First-principles data

Nb3SnS5Se3 (P3m1, #156) by rev-vdW-DF2 => volume of the conventional unit cell (Z = 1) 253.1 Å³
Tl4AgTe2I (I4/mcm, #140) by r2SCAN+rVV10 => volume of the conventional unit cell (32 atoms) 1015 Å³, volume per atom 31.71 Å³
AgCr2S4 (C2/m) by r2SCAN => unit cell volume (Z = 2) 257.5 Å³, volume per atom 18.39 Å³
Cs12BiSb3 (Pm-3m, #221) by LAK => unit-cell volume 820.4 Å³, number of formula units Z 1
L12 YbIn3 by HSE06 => unit cell volume (4 atoms) 102.6 Å³
NiAgIn4 (P4/mmm, #123) by r2SCAN-L => cell volume V 132.9 Å³, number of atoms in the cell 6
Ir5Au (P4/mmm, #123) by PET-OMAD-S (machine-learned potential) => cell volume V 87.11 Å³, number of atoms in the cell 6
Cs2Li4BiSb (Pmm2) by MACE-MPA-0 (machine-learned potential) => unit cell volume 268.7 Å³, number of formula units Z 1, volume per atom 33.59 Å³
Ta4CrC4 (I4/m) by r2SCAN => cell volume 216.2 Å³, number of atoms in the cell 18
HfGe2SiO8 (Cmm2, #35) by r2SCAN => unit cell volume 233.4 Å³, number of atoms in the cell 24
cubic perovskite TlNiF3 (Pm-3m, #221) by MACE-MPA-0 (machine-learned potential) => conventional cell volume (5 atoms) 71.22 Å³
Lu5ScTaO12 (P1) by MACE-MPA-0 (machine-learned potential) => conventional cell volume (Z = 1) 241.5 Å³